Simulation summary

* DyRhIn5 [P4/mmm, No. 123]: r2SCAN In 5p orbital occupancy per atom 2.0, DOS-weighted average of E − EF over occupied In 5p states -3.41 eV
* ordered SnS0.2Te0.8 [R3m, No. 160], +3% isotropic strain within the (11-20) plane: PBEsol energy difference ΔE with respect to the unstrained lattice 10.77 meV per atom, average in-plane stress (tensile positive) 1.888 GPa